DFT results

NiBiAs (space group Pmn21) | r²SCAN | electrons per atom (filled shells, Ni 3d) 8.8 | band centre from the Fermi level (filled shells, Ni 3d) -2.34 eV | electrons per atom (filled shells, Bi 6s) 1.8 | band centre from the Fermi level (filled shells, Bi 6s) -11.13 eV | electrons per atom (filled shells, Bi 6p) 3.1 | band centre from the Fermi level (filled shells, Bi 6p) -3.34 eV
Fe2V4Si5 (space group Ibam) | r²SCAN | magnetisation 0.43 T | spin polarisation at Fermi level -19 %
PbFCl-type EuBrF (space group P4/nmm) | HSE06 | calculated band gap 3.28 eV
MnCuIn2S4 (space group Pmm2) | HSE06 | magnetic moment 0.55 μB/atom
GaSb/InP0.25As0.75 heterojunction, pseudomorphic on GaSb(110) | HSE06 with spin–orbit coupling | electron barrier from the first layer into the second -0.864 eV | hole barrier from the first layer into the second 0.661 eV | calculated first layer's gap 0.593 eV | calculated second layer's gap 0.391 eV
LiSi2N3 (space group Cmc2_1), substitutional Fe on the Li site | r2SCAN with HSE06 band edges | unpaired electrons (charge +2) 5 | unpaired electrons (charge +1) 4 | unpaired electrons (charge 0) 3 | unpaired electrons (charge -1) 2 | unpaired electrons (charge -2) 1 | unpaired electrons (charge -3) 0.00
cubic InP(111)B/rhombohedral Bi2GeTe4(0001) interface | r2SCAN+rVV10 with HSE06 band edges | valence offset (film less substrate) 0.522 eV | conduction offset (film less substrate) 1.56 eV
Cu2BaAs2 (space group P4/nmm) | r2SCAN+SOC | volume 19.9 Å³/atom
Gd5As2O10I (space group C2/m) | r²SCAN | rms displacement along one axis at 298 K (Gd) 0.072 Å | rms displacement along one axis at 298 K (As) 0.074 Å | rms displacement along one axis at 298 K (O) 0.091 Å | rms displacement along one axis at 298 K (I) 0.108 Å
MnVTa (space group Imma) | SevenNet-l3i5 (machine-learned potential) | bulk modulus 210 GPa
Sc7Ge2Te2 (space group Imm2) | r²SCAN | mean Bader charge (Sc) 1.22 e | mean Bader charge (Ge) -2.55 e | mean Bader charge (Te) -1.73 e
CoNa2F4 (space group Pbam) | r2SCAN+U | mean field temperature 7.0 K | Curie Weiss temperature 5.7 K | magnon bandwidth 2.3 meV | slowest magnon speed 0.03 km/s
MnGeO4 (space group Cmmm), T = 600 K | r2SCAN+U | cubic forces at classical thermal displacements percent of harmonic 16 | four phonon percent of heat carrying phonons scattering 8 | tunnelling percent of conductivity 2
LaCu3Cr4O12 (space group Im-3) | r2SCAN+U | elastic constant (C11) 407 GPa | elastic constant (C12) 131 GPa | elastic constant (C44) 115 GPa
BaCaAl4O8 (space group Pm), -1.5% biaxial strain in the (100) plane | r²SCAN | volume 11.0 Å³/atom
Sr5V3O12F (space group P63/m) | r²SCAN | mean longitudinal polar phonon 44 meV